Simulation summary

| Crystal | Theory | Result |
|---|---|---|
| Cs2TeBr6 (111)/hexagonal BN (0001) heterointerface | r2SCAN+rVV10 with HSE06 band edges | band offset VBM(film) − VBM(substrate) 0.56 eV; band offset CBM(film) − CBM(substrate) -2.52 eV |
| Fm-3m PbSe(110) on R-3m CuAlO2(01-12) | r2SCAN+rVV10 with HSE06 band edges | band offset VBM(film) − VBM(substrate) 1.21 eV |